## scandium magnesium iridium germanide (Sc$_{3}$Mg$_{3}$IrGe$_{2}$) [No. 189]
r²SCAN results
shortest Mg–Ir distance: 2.66 Å
shortest Mg–Ge distance: 2.69 Å
shortest Sc–Ir distance: 2.84 Å

## Hf$_{4}$GeC$_{3}$ [No. 194]
r²SCAN results
shortest Hf–C distance: 2.23 Å
shortest Hf–Ge distance: 2.85 Å

## amorphous Ge$_{16}$S$_{50}$Te$_{34}$
r2SCAN+rVV10 results
remark: a learned potential made the glass
volumetric mass density: 3.89 g/cm³

## In$_{0.125}$Al$_{0.5}$Ga$_{0.375}$As/Al$_{0.25}$Ga$_{0.75}$As$_{0.375}$P$_{0.625}$ heterostructure grown on GaAs(001)
HSE06 + spin-orbit coupling results
conduction band step from the first layer to the second layer: -0.162 eV
valence band step from the second layer to the first layer: 0.0845 eV
theoretical band gap of the first layer: 1.85 eV
theoretical band gap of the second layer: 1.78 eV

## orthorhombic Gd$_{3}$NbO$_{7}$(100) on cubic GaSb(110)
r2SCAN+rVV10 with HSE06 band edges results
remark: 4f levels left out
valence band step from the substrate to the film: -2.93 eV
conduction band step from the substrate to the film: 0.71 eV

## Ba4Pd5As5 [Cmcm]
r²SCAN results
5p orbital population per Ba atom (occupied states): 6.0
occupied Ba 5p band center relative to the Fermi level: -13.23 eV
4d orbital population per Pd atom (occupied states): 9.4
occupied Pd 4d band center relative to the Fermi level: -2.74 eV
4s orbital population per As atom (occupied states): 1.7
occupied As 4s band center relative to the Fermi level: -10.77 eV

## Bi4InSe7 [P-3m1]
PBEsol + spin-orbit coupling results
maximum phonon energy: 21 meV

## Sc$_{2}$In$_{3}$ intermetallic [No. 83], (100) facet, 17.7 Å slab
HSE06 results
E$_{vac}$ − E$_{F}$: 3.84 eV

## strontium lead selenide (Sr$_{3}$PbSe$_{4}$) [No. 123]
r²SCAN results
remark: without LO-TO splitting
highest optical phonon frequency at Γ: 159 cm-1

## tetragonal MoO$_{2}$(101)/hexagonal Hf$_{2}$S(0001)
r2SCAN+rVV10 results
ideal work of separation (W$_{sep}$): 4.62 J/m^2
shortest distance across the interface: 2.09 Å

## AlPSe$_{3}$ [No. 146], two-dimensional (2D) nanosheet, N = 2 layers
LDA results
remark: doubtful
surface EA: 4.27 eV

## calcium lanthanum niobium oxide (Ca$_{2}$LaNbO$_{6}$) [No. 146], La$_\text{Ca}$ defect, 3a (0, 0, 0), allowed μ$_{i}$ giving the lowest defect ΔH$_{f}$
r2SCAN with HSE06 band edges results
remark: further charges may be stable
ΔE$_{f}$(q = +1) with the Fermi energy at the VBM: -3.60 eV

## tetragonal Ac₂PuN₄ [I4/mmm]
r²SCAN results
real permittivity ε′ at 633 nm: 8.0
Im(ε) at 633 nm: 2.8

## Ta$_{3}$W intermetallic [No. 166]
r²SCAN results
real permittivity ε′ at 633 nm: 0.60
Im(ε) at 633 nm: 14

## Y0.5Sc0.5VO4 [I41/a], random alloy
r²SCAN results
average first-neighbour Y–O interatomic distance: 2.35 Å
average first-neighbour Sc–O interatomic distance: 2.25 Å

## ε-Ni$_{3}$N, under biaxial strain of +2.4% in the (10-10) plane
r²SCAN results
mean density of states in a window of roughly ±0.2 eV centred on E$_{F}$: 0.581 states/eV per atom
elastic strain energy: 10.03 meV per atom
average in-plane stress (tensile positive): 6.733 GPa

## Ag(111) on MgCO3(10−14) (calcite structure)
r2SCAN+rVV10 results
remark: this method failed a lab check: a work of adhesion's change between two substrates
separation work: 0.43 J/m^2
W$_{ad}$ (capped at 2γ_metal): 0.43 J/m^2
wetting angle: 131 degrees

## ZrOSCl$_{6}$ [No. 14]
r2SCAN+rVV10 results
remark: elastically unstable
C$_{44}$: 2.3 GPa
C$_{55}$: 5.7 GPa
C$_{66}$: -2.1 GPa
C$_{15}$: -0.6 GPa
C$_{25}$: 0.0 GPa
C$_{35}$: 2.5 GPa

## BaSc2As2 [I4/mmm]
HSE06 results
lowest q = 0 optical phonon frequency ν$_{opt}$ (minus sign if imaginary): 55.47 cm-1

## Ir$_{3}$Co$_{5}$ intermetallic [No. 119]
SOGGA results
theoretical energy band gap: 0.00 eV

## Fm-3m TbAs(100) on C2/c V2Se9(110)
r2SCAN+rVV10 results
remark: this method failed a lab check: work of separation
ideal work of separation (W$_{sep}$): 0.68 J/m^2

## Ca$_{8}$Pt$_{2}$Ga intermetallic [No. 12]
r²SCAN results
average QTAIM charge of Ca: 1.17 e
average QTAIM charge of Pt: -3.29 e
average QTAIM charge of Ga: -2.81 e

## AlVO4 [C2/m], Si on Al's site
r2SCAN with HSE06 band edges results
remark: further charges may be stable
charge-state transition level (+/0) referenced to the VBM: 3.01 eV
charge-state transition level (+/0) under the CBM: 0.86 eV

## HfO2 [Pca21], interstitial Ar
DD-RSH-CAM results
remark: further charges may be stable
charge-state transition level (4+/3+) referenced to the VBM: 1.17 eV
charge-state transition level (4+/3+) under the CBM: 6.02 eV
charge-state transition level (3+/2+) referenced to the VBM: 1.66 eV
charge-state transition level (3+/2+) under the CBM: 5.53 eV
charge-state transition level (2+/0) referenced to the VBM: 2.12 eV
charge-state transition level (2+/0) under the CBM: 5.07 eV

## cadmium telluride (CdTe) [No. 36]
r²SCAN results
K$_{0}$: 40 GPa
expt.: CdTe (phase not stated): bulk modulus = 42.4 GPa (298 K, adiabatic, from measured elastic constants)

## SnB$_{4}$O$_{7}$ [No. 31], (010) facet
r²SCAN results
surface ionization potential (IP): 5.21 eV

## Zr$_{6}$BAs$_{2}$ [No. 189]
r²SCAN results
mean imaginary dielectric constant ε₂ due to interband transitions at wavelengths of 800 to 2500 nm: 32

## Gd$_{2}$H$_{2}$I$_{3}$Cl [No. 156]
r2SCAN+rVV10 results
chlorine electric field gradient (V$_{zz}$): -0.63 ×10²¹ V/m²
Cl quadrupolar asymmetry parameter η$_{Q}$: 0.01
magnitude of the Cl quadrupole coupling constant: 1.25 MHz
highest nuclear quadrupole resonance frequency of chlorine: 0.624 MHz

## Hf4CN3 [R-3m]
r²SCAN results
spectral width of the indefinite-permittivity range: 0.00 eV
mean imaginary dielectric constant ε₂ due to interband transitions at wavelengths of 800 to 2500 nm: 17

## KMgPu2Cl8 [P2/m]
HSE06 results
theoretical direct band gap: 0.10 eV

## Au3Sn2Si3P6 [I-43m]
r²SCAN results
theoretical energy band gap: 0.21 eV

## Zr$_{3}$Ru$_{2}$In intermetallic [No. 123]
r²SCAN results
4d orbital population per Zr atom (occupied states): 3.0
occupied Zr 4d band center relative to the Fermi level: -2.45 eV
4d orbital population per Ru atom (occupied states): 7.3
occupied Ru 4d band center relative to the Fermi level: -2.73 eV
5s orbital population per In atom (occupied states): 1.1
occupied In 5s band center relative to the Fermi level: -6.13 eV